Computed values

Mg₂NiSbO₆ in P2₁/m was studied in r2SCAN+U, where its formation energy equals -2.0 eV per atom.
In₃Ga₂Al₂P₇ in R3m was studied in r2SCAN meta-GGA, where its formation energy equals -0.5 eV per atom.
Al₂B₃P₄As in R3m was studied in r2SCAN+D3(BJ), where its formation energy equals -0.3 eV per atom.
Within DFT (PBEsol), Nb₂GaC in R3m is found to have a formation energy of -0.6 eV per atom.